Computed values

| Formula | Space group | Method | Result |
|---|---|---|---|
| inverse perovskite La3InO | - | r2SCAN+rVV10 | In 5p orbital occupancy per atom 2.2; occupied In 5p band centre relative to E_F -1.46 eV; O 2p orbital occupancy per atom 4.7; occupied O 2p band centre relative to E_F -5.49 eV |
| Ti2Cu2Ga3 intermetallic | No. 63 | r2SCAN meta-GGA | Ti 3d orbital occupancy per atom 3.0; occupied Ti 3d band centre relative to E_F -1.58 eV; Cu 3d orbital occupancy per atom 9.7; occupied Cu 3d band centre relative to E_F -3.37 eV; Ga 4s orbital occupancy per atom 1.1; occupied Ga 4s band centre relative to E_F -6.74 eV |
| Cs3Cu2MnBr8 | P-3m1 | r2SCAN+U+rVV10 | Cs 5p orbital occupancy per atom 6.0; occupied Cs 5p band centre relative to E_F -7.68 eV; Cu 3d orbital occupancy per atom 9.6; occupied Cu 3d band centre relative to E_F -1.49 eV; Mn 3d orbital occupancy per atom 5.2; occupied Mn 3d band centre relative to E_F -4.28 eV |
| RbPb2F5 (rubidium lead fluoride) | No. 71 | r2SCAN meta-GGA | Rb 4p orbital occupancy per atom 6.0; centroid of the occupied Rb 4p PDOS (E_VBM = 0) -8.93 eV; Pb 6s orbital occupancy per atom 1.9; centroid of the occupied Pb 6s PDOS (E_VBM = 0) -4.66 eV; Pb 6p orbital occupancy per atom 0.7; centroid of the occupied Pb 6p PDOS (E_VBM = 0) -3.37 eV |